Calculated properties

With r²SCAN, we obtain for O2Sc3Sn in P6_3/mmc, #194 a density of 5.376 g/cm³, a mean nearest-neighbour distance of 2.372 Å, an a-axis lattice constant of 3.219 Å, a unit-cell parameter c of 19.67 Å and an average O-site bond length (6 nearest neighbors) of 2.254 Å. With PBEsol+DMFT at 600 K, we obtain for calcite-type VBO3 in R-3c (double counting: following, bands: pbesol, kelvin: 600) a relative DMFT spectral weight of the magnetic ions at the poorer gap edge (taken as 0 for no gap or a gap set by a wide band) of 90 %. With r²SCAN, we obtain for TlV5S8 in Cm an averaged Tl self-IFC of 19 N/m, an averaged V self-IFC of 161 N/m and an averaged S self-IFC of 141 N/m. With the RPA on formation and cohesion (on r²SCAN's orbitals), we obtain for MgZrN2 in I41/amd (remark: from hcp Zr) an E_f (RPA) of -1.53 eV/atom.